Calculated properties

r²SCAN run on Sr₂PdIn₇ (space group P4̄m2) finished: mass density = 6.58 g cm⁻³